Simulation summary

[r2SCAN+U+rVV10] SnIn2MnCl6 (R-3): magnitude of e²qQ/h at the Cl site = 15.1 MHz, highest-frequency Cl NQR line = 7.56 MHz
[r2SCAN meta-GGA] Au3Ca2Ba (Cmmm): magnitude of e²qQ/h at the Ca site = 0.867 MHz, highest-frequency Ca NQR line = 0.183 MHz
[r2SCAN+rVV10] Zr3SbS8 (R-3m): magnitude of e²qQ/h at the Sb site = 46.2 MHz, highest-frequency Sb NQR line = 13.9 MHz
[r2SCAN meta-GGA] Al2Pt5Sr (Immm): magnitude of e²qQ/h at the Al site = 7.07 MHz, highest-frequency Al NQR line = 1.89 MHz
[r2SCAN+U] MoNaF4 (P2_1/c): magnitude of e²qQ/h at the Mo site = 2.77 MHz, highest-frequency Mo NQR line = 0.825 MHz
[r2SCAN meta-GGA] IrNi2Ta2 (P4/mbm): magnitude of e²qQ/h at the Ta site = 386 MHz, main component Vzz of the EFG tensor at Ni = 7.73 ×10²¹ V/m², EFG asymmetry (Ni) = 0.18
[r2SCAN+U] MoInCa2O6 (C2/m): magnitude of e²qQ/h at the In site = 172 MHz, highest-frequency In NQR line = 28.6 MHz, main component Vzz of the EFG tensor at Mo = 6.43 ×10²¹ V/m², EFG asymmetry (Mo) = 0.23, magnitude of e²qQ/h at the Mo site = 3.42 MHz, highest-frequency Mo NQR line = 1.02 MHz
[r2SCAN meta-GGA] Au4Ca4Ba (P4_2/n): magnitude of e²qQ/h at the Ca site = 1.62 MHz, highest-frequency Ca NQR line = 0.325 MHz
[r2SCAN+rVV10] Rb4OICl (Cmcm): magnitude of e²qQ/h at the I site = 70.1 MHz, highest-frequency I NQR line = 20.6 MHz, main component Vzz of the EFG tensor at Cl = -0.77 ×10²¹ V/m², EFG asymmetry (Cl) = 0.61, magnitude of e²qQ/h at the Cl site = 1.51 MHz, highest-frequency Cl NQR line = 0.801 MHz
[r2SCAN meta-GGA] Au2CuSr2 (Immm): magnitude of e²qQ/h at the Cu site = 25.3 MHz, highest-frequency Cu NQR line = 12.7 MHz
[r2SCAN meta-GGA] Pt7CaBa2B2 (R-3m): magnitude of e²qQ/h at the Ca site = 3.75 MHz, highest-frequency Ca NQR line = 0.803 MHz, EFG asymmetry (B) = 0.00
[r2SCAN meta-GGA] InPtGe (P4/nmm): magnitude of e²qQ/h at the Ge site = 2.97 MHz, highest-frequency Ge NQR line = 0.495 MHz
[r2SCAN meta-GGA] AlIrHf (Cmcm): magnitude of e²qQ/h at the Al site = 11.8 MHz, highest-frequency Al NQR line = 3.42 MHz
[r2SCAN meta-GGA] AgMgSc (P-62m): magnitude of e²qQ/h at the Mg site = 1.76 MHz, highest-frequency Mg NQR line = 0.524 MHz
[r2SCAN meta-GGA] Pt3CaGe (P4mm): magnitude of e²qQ/h at the Ge site = 39.1 MHz, highest-frequency Ge NQR line = 6.52 MHz
[r2SCAN meta-GGA] GaNi6Hf (P4/mmm): magnitude of e²qQ/h at the Ga site = 0.846 MHz, highest-frequency Ga NQR line = 0.423 MHz
[r2SCAN meta-GGA] double perovskite InSr2SbO6: magnitude of e²qQ/h at the In site = 16.2 MHz, highest-frequency In NQR line = 2.69 MHz, main component Vzz of the EFG tensor at Sb = 0.73 ×10²¹ V/m², EFG asymmetry (Sb) = 0.31, magnitude of e²qQ/h at the Sb site = 9.64 MHz, highest-frequency Sb NQR line = 2.84 MHz
[r2SCAN+rVV10] Bi2YbCaRb2 (P-4m2): magnitude of e²qQ/h at the Ca site = 1.38 MHz, highest-frequency Ca NQR line = 0.296 MHz, main component Vzz of the EFG tensor at Bi = 10.2 ×10²¹ V/m², EFG asymmetry (Bi) = 0.03, magnitude of e²qQ/h at the Bi site = 104 MHz, highest-frequency Bi NQR line = 17.4 MHz
[r2SCAN+U+rVV10] Mn2Rb3Br2Cl5 (I4/mmm): magnitude of e²qQ/h at the Br site = 85.7 MHz, highest-frequency Br NQR line = 42.9 MHz
[r2SCAN+rVV10] ZrCuTe2 (P2_1/m): magnitude of e²qQ/h at the Zr site = 16.7 MHz, highest-frequency Zr NQR line = 4.68 MHz
[r2SCAN+rVV10] CuBa2AsP (Cmc2_1): magnitude of e²qQ/h at the As site = 93.5 MHz, highest-frequency As NQR line = 49.7 MHz, main component Vzz of the EFG tensor at P = 3.16 ×10²¹ V/m², EFG asymmetry (P) = 0.90
[r2SCAN+U] NiCaH3BP2O10 (C2/c): magnitude of e²qQ/h at the Ni site = 3.97 MHz, highest-frequency Ni NQR line = 2.05 MHz, main component Vzz of the EFG tensor at B = -0.79 ×10²¹ V/m², EFG asymmetry (B) = 0.83, magnitude of e²qQ/h at the B site = 0.773 MHz, highest-frequency B NQR line = 0.428 MHz
[r2SCAN+rVV10] KInHfTe3 (P21/m): magnitude of e²qQ/h at the In site = 65.9 MHz, highest-frequency In NQR line = 10.9 MHz, main component Vzz of the EFG tensor at Hf = -3.31 ×10²¹ V/m², EFG asymmetry (Hf) = 0.70, magnitude of e²qQ/h at the Hf site = 270 MHz, highest-frequency Hf NQR line = 54.8 MHz
[r2SCAN meta-GGA] ZrCo2Si (Cmcm): magnitude of e²qQ/h at the Zr site = 12.6 MHz, highest-frequency Zr NQR line = 3.50 MHz, main component Vzz of the EFG tensor at Si = 2.29 ×10²¹ V/m², EFG asymmetry (Si) = 0.20
[r2SCAN+U] RbAcCuO3 (C2/m): magnitude of e²qQ/h at the Cu site = 17.2 MHz, highest-frequency Cu NQR line = 8.62 MHz, main component Vzz of the EFG tensor at Ac = 20.4 ×10²¹ V/m², EFG asymmetry (Ac) = 0.04
[r2SCAN meta-GGA] Ru2YbO6 (P-31m): magnitude of e²qQ/h at the O site = 3.78 MHz, highest-frequency O NQR line = 1.11 MHz
[r2SCAN meta-GGA] GaSO5H (C2/c): magnitude of e²qQ/h at the H site = 0.279 MHz, highest-frequency H NQR line = 0.219 MHz, main component Vzz of the EFG tensor at S = 1.05 ×10²¹ V/m², EFG asymmetry (S) = 0.96, magnitude of e²qQ/h at the S site = 1.77 MHz, highest-frequency S NQR line = 1.01 MHz
[r2SCAN meta-GGA] GdK2F5 (Pnma): magnitude of e²qQ/h at the Gd site = 329 MHz, highest-frequency Gd NQR line = 171 MHz
[r2SCAN+rVV10] Tl3Sc2InSe6 (C2/m): magnitude of e²qQ/h at the In site = 5.98 MHz, highest-frequency In NQR line = 0.995 MHz
[r2SCAN+rVV10] C14H14O2S2 (P-1): magnitude of e²qQ/h at the S site = 45.4 MHz, highest-frequency S NQR line = 24.2 MHz
[r2SCAN+rVV10] Rb3BAsP (Cc): magnitude of e²qQ/h at the As site = 12.8 MHz, highest-frequency As NQR line = 6.77 MHz, main component Vzz of the EFG tensor at P = -2.65 ×10²¹ V/m², EFG asymmetry (P) = 0.13
[r2SCAN meta-GGA] HfAl2Sr3O8 (P-3m1): magnitude of e²qQ/h at the Hf site = 720 MHz, highest-frequency Hf NQR line = 154 MHz